Computed values

monoclinic NiS6F2 (11-1) (C2/m), terminated by 2 S, with F beneath, from the bulk band edges | DFT-HSE06 | surface ionization energy 6.28 eV